First-principles data

According to r2SCAN meta-GGA, Ir3Ga4 (R-3m) has an avg. Bader vol. (Ir) of 19.4 Å³ and an avg. Bader vol. (Ga) of 11.8 Å³.
At the r2SCAN meta-GGA level, Sr2IrCu3Ga4 (P-4m2) shows a bulk modulus B0 of 76 GPa.
According to r2SCAN meta-GGA, the (10-14) surface of NaInO2 (R-3m) (ending in O over NaIn, from the bulk band edges) has a surface ionization potential of 5.5 eV.
At the DFT (PBEsol) level, the (010) facet of Ca6AgGa5 (Cmmm) (t_film = 7.7 Å) shows a work function Φ of 3.5 eV.
According to r2SCAN meta-GGA, the (001) facet of CaYAu2Ga4 (Amm2) (outermost layer Ca, subsurface 2 Ga) has a work function Φ of 3.2 eV.
In experiments on GeO2 (hexagonal, P3121), the formation enthalpy is -132.6 kcal/mol. According to r2SCAN meta-GGA, GeO2 (Ibam) has a formation energy from the elements of -1.7 eV/atom.
According to HSE06 hybrid DFT, Li_{B} in h-BN has an acceptor ionization energy (0/−1) of 2.53 eV, a transition level ε(0/−1) measured down from the CBM of 2.99 eV, a transition level ε(−1/−2) measured from the VBM of 3.50 eV and a transition level ε(−1/−2) measured down from the CBM of 2.02 eV.
At the r2SCAN meta-GGA level, the (210) facet of B2 MnNi (Pm-3m) shows a surface energy σ of 2.2 J/m2.
According to r²SCAN+rVV10, Gd2O2IBr (P4mm) has a net magnetic moment μ of 0.0 μB/atom.
As measured, Lu2S3 (R-3c) has a density of 6.26 g/cm³ (rhombohedral, 298 K). At the r2SCAN meta-GGA level, ε-Lu2S3 shows a theoretical density of 6.26 g/cm³, a ΔE vs. competing phases of 16 meV/atom and a crystal binding energy relative to isolated atoms of 5.81 eV/atom.
At the r2SCAN meta-GGA level, NaLi2TiF8 (P2/m) shows a ΔE_hull of 42 meV/atom, a crystal binding energy relative to isolated atoms of 4.44 eV/atom and a theoretical density of 2.82 g/cm³.
At the r2SCAN meta-GGA level, a neutral N vacancy in Ti3Zn3N (Fd-3m) (N-rich) shows an unrelaxed E_form of 4.97 eV and a change in total magnetic moment of 0.0 μB.